DFT results

tetragonal Al₃ZnAg₄La₂ (space group P4̄m2) / DFT-r2SCAN / convex hull distance ΔE_hull 51 meV per atom / cohesive energy 3.50 eV per atom / density of states at the Fermi level 0.71 per eV per atom / bare linear specific-heat coefficient γb 16.8 mJ/(mol K²) / ρ 6.67 g/cm3
hexagonal SnZrPd₂ (space group P6₃/mmc) / DFT-r2SCAN / convex hull distance ΔE_hull 73 meV per atom / cohesive energy 5.01 eV per atom / density of states at the Fermi level 0.68 per eV per atom / bare linear specific-heat coefficient γb 6.40 mJ/(mol K²) / ρ 9.46 g/cm3 / formation enthalpy with spin-orbit coupling -0.723 eV per atom
orthorhombic CoAg₄ (space group Ibam), under uniaxial strain of +1.5% in the [100] direction / PBEsol+DMFT / electronic heat capacity coefficient 101.00 mJ/(mol K²)
orthorhombic Cu₅Sb (space group Cmmm) / DFT-r2SCAN / convex hull distance ΔE_hull 83 meV per atom / cohesive energy 3.59 eV per atom / density of states at the Fermi level 0.29 per eV per atom / bare linear specific-heat coefficient γb 4.14 mJ/(mol K²) / ρ 9.11 g/cm3 / formation enthalpy with spin-orbit coupling 0.085 eV per atom; vs expt.: Cu5Sb (horsfordite): density = 8.81 g/cm³
Na5OsO6 (space group C2/m) / DFT-r2SCAN / vibrational entropy S_vib at T = 50 K 16 J/(mol K) / vibrational entropy S_vib at T = 100 K 60 J/(mol K) / vibrational entropy S_vib at T = 200 K 163 J/(mol K) / vibrational entropy S_vib at T = 298 K 251 J/(mol K) / vibrational entropy S_vib at T = 600 K 437 J/(mol K) / vibrational entropy S_vib at T = 1000 K 583 J/(mol K)
Ag4GeP10 (space group R3m) / DFT-r2SCAN / vibrational entropy S_vib at T = 50 K 51 J/(mol K) / vibrational entropy S_vib at T = 100 K 147 J/(mol K) / vibrational entropy S_vib at T = 200 K 309 J/(mol K) / vibrational entropy S_vib at T = 298 K 432 J/(mol K) / vibrational entropy S_vib at T = 600 K 674 J/(mol K) / vibrational entropy S_vib at T = 1000 K 861 J/(mol K)
melt-quenched amorphous Ge₅As₂₁Te₇₄ (at.%) / r2SCAN+rVV10 (remark: a learned potential made the glass) / vibrational entropy at 300 K 5.87 k_B per atom / ZPVE 19.0 meV per atom
Ba12Pt5P (space group C2/m) / r2SCAN+rVV10 / convex hull distance ΔE_hull 33 meV per atom / cohesive energy 4.08 eV per atom / density of states at the Fermi level 0.64 per eV per atom / bare linear specific-heat coefficient γb 27.2 mJ/(mol K²) / ρ 5.39 g/cm3 / formation enthalpy with spin-orbit coupling -0.661 eV per atom
tetragonal Pt₂Mg₂Ba (space group I4/mmm) / DFT-r2SCAN / convex hull distance ΔE_hull 0.0 meV per atom / cohesive energy 4.19 eV per atom / density of states at the Fermi level 0.35 per eV per atom / bare linear specific-heat coefficient γb 4.15 mJ/(mol K²) / ρ 8.41 g/cm3 / formation enthalpy with spin-orbit coupling -0.786 eV per atom
tetragonal Ni₃FeTi₈ (space group P4/mmm) / DFT-r2SCAN / convex hull distance ΔE_hull 19 meV per atom / cohesive energy 4.90 eV per atom / density of states at the Fermi level 0.76 per eV per atom / bare linear specific-heat coefficient γb 21.5 mJ/(mol K²) / ρ 5.94 g/cm3
4H-niobium diselenide (NbSe2) (space group P6̄m2) / r2SCAN+rVV10 / Cv(50 K) 19.2 J/(mol K) / Cv(100 K) 46.8 J/(mol K) / Cv(200 K) 65.4 J/(mol K) / Cv(298 K) 70.5 J/(mol K) / Cv(600 K) 73.8 J/(mol K) / Cv(1000 K) 74.4 J/(mol K); vs expt.: NbSe2 (P63/mmc): heat capacity = 73.52 J/(mol K) (298.15 K)
double perovskite MoNiBa₂O₆ / r2SCAN+U / vibrational entropy S_vib at T = 50 K 15 J/(mol K) / vibrational entropy S_vib at T = 100 K 59 J/(mol K) / vibrational entropy S_vib at T = 200 K 150 J/(mol K) / vibrational entropy S_vib at T = 298 K 223 J/(mol K) / vibrational entropy S_vib at T = 600 K 378 J/(mol K) / vibrational entropy S_vib at T = 1000 K 500 J/(mol K)
As2SeS2 (space group P21/c) / r2SCAN+rVV10 / Cv(50 K) 40.5 J/(mol K) / Cv(100 K) 74.5 J/(mol K) / Cv(200 K) 104.5 J/(mol K) / Cv(298 K) 114.5 J/(mol K) / Cv(600 K) 122.0 J/(mol K) / Cv(1000 K) 123.5 J/(mol K)
tetragonal ZnAg₂SiTe₄ (space group I4̄2m) / r2SCAN+rVV10 / Cv(50 K) 93.6 J/(mol K) / Cv(100 K) 148.0 J/(mol K) / Cv(200 K) 181.6 J/(mol K) / Cv(298 K) 190.4 J/(mol K) / Cv(600 K) 196.8 J/(mol K) / Cv(1000 K) 198.4 J/(mol K)
cubic Nb₂SrBaO₆ (space group Fm3̄m), P = 7.5 GPa / PBEsol+DMFT / electronic heat capacity coefficient 7.65 mJ/(mol K²)
tetragonal Al₂Co₃Mg (space group P4/mmm) / PBEsol+DMFT / electronic heat capacity coefficient 6.744 mJ/(mol K²)
orthorhombic Al₅Ru₆Mo (space group Cmmm) / DFT-r2SCAN / convex hull distance ΔE_hull 0.0 meV per atom / cohesive energy 5.78 eV per atom / density of states at the Fermi level 0.54 per eV per atom / bare linear specific-heat coefficient γb 15.1 mJ/(mol K²) / ρ 8.57 g/cm3
monoclinic scandium niobate (ScNbO4) (space group C2/m) / DFT-PBEsol / lowest ω_opt(Γ) (< 0 if imaginary) 82.11 1/cm / average high-frequency dielectric constant 4.677 / directionally averaged linear coefficient of thermal expansion (CTE) at room temperature 2.120 ppm/K / mean Gruneisen parameter ⟨γ⟩ (300 K) 0.453 / Cp at room temperature 113.40 J/(mol K) / entropy at 298.15 K 110.88 J/(mol K)
Co3Rh2Ga8 (space group Cmmm) / DFT-r2SCAN / convex hull distance ΔE_hull 65 meV per atom / cohesive energy 3.99 eV per atom / density of states at the Fermi level 0.40 per eV per atom / bare linear specific-heat coefficient γb 12.2 mJ/(mol K²) / ρ 8.29 g/cm3
hexagonal GaCa₆N₅ (space group P6₃/mcm) / DFT-r2SCAN / vibrational entropy S_vib at T = 50 K 16 J/(mol K) / vibrational entropy S_vib at T = 100 K 66 J/(mol K) / vibrational entropy S_vib at T = 200 K 181 J/(mol K) / vibrational entropy S_vib at T = 298 K 274 J/(mol K) / vibrational entropy S_vib at T = 600 K 462 J/(mol K) / vibrational entropy S_vib at T = 1000 K 611 J/(mol K)
HfTi2N (space group Cmmm) / r2SCAN, harmonic, at constant volume / harmonic heat capacity CV at 298 K (r2SCAN) 82.0 J/(mol K)
orthorhombic CoNbGe (space group Pnma) / DFT-r2SCAN / convex hull distance ΔE_hull 93 meV per atom / cohesive energy 5.43 eV per atom / density of states at the Fermi level 0.32 per eV per atom / bare linear specific-heat coefficient γb 2.28 mJ/(mol K²) / ρ 8.89 g/cm3
trigonal WTiP₂ (space group P3̄m1) / PBEsol+DMFT / electronic heat capacity coefficient 4.728 mJ/(mol K²)
triclinic Pt₄Pd₇W (space group P1̄) / DFT-r2SCAN / convex hull distance ΔE_hull 32 meV per atom / cohesive energy 5.06 eV per atom / density of states at the Fermi level 0.92 per eV per atom / bare linear specific-heat coefficient γb 25.9 mJ/(mol K²) / ρ 15.74 g/cm3 / formation enthalpy with spin-orbit coupling -0.104 eV per atom
cubic Co₅Se₈ (space group F4̄3m) / DFT-r2SCAN / convex hull distance ΔE_hull 19 meV per atom / cohesive energy 3.69 eV per atom / density of states at the Fermi level 0.40 per eV per atom / bare linear specific-heat coefficient γb 12.3 mJ/(mol K²) / ρ 6.37 g/cm3
tetragonal Al₇ZnBa₂ (space group P4̄m2) / DFT-r2SCAN / convex hull distance ΔE_hull 10 meV per atom / cohesive energy 3.34 eV per atom / density of states at the Fermi level 0.25 per eV per atom / bare linear specific-heat coefficient γb 6.0 mJ/(mol K²) / ρ 3.76 g/cm3
Ta2CrAg (space group P4/mmm) / PBEsol+DMFT / electronic heat capacity coefficient 8.300 mJ/(mol K²)
hexagonal CuPd₂ (space group P6₃/mmc) / PBEsol+DMFT / electronic heat capacity coefficient 9.450 mJ/(mol K²)
V2Rh3Ir3 (space group Pmmm) / DFT-r2SCAN / convex hull distance ΔE_hull 8 meV per atom / cohesive energy 6.36 eV per atom / density of states at the Fermi level 0.45 per eV per atom / bare linear specific-heat coefficient γb 8.48 mJ/(mol K²) / ρ 15.04 g/cm3 / formation enthalpy with spin-orbit coupling -0.483 eV per atom
Nb6IrPt (space group Pm-3) / PBEsol+DMFT / electronic heat capacity coefficient 17.616 mJ/(mol K²)
hexagonal Sn₂ZnAuSr₂ (space group P6̄m2) / DFT-r2SCAN / convex hull distance ΔE_hull 29 meV per atom / cohesive energy 3.19 eV per atom / density of states at the Fermi level 0.50 per eV per atom / bare linear specific-heat coefficient γb 7.08 mJ/(mol K²) / ρ 6.48 g/cm3 / formation enthalpy with spin-orbit coupling -0.694 eV per atom
orthorhombic Pd₅V (space group Cmmm) / PBEsol+DMFT / electronic heat capacity coefficient 32.064 mJ/(mol K²)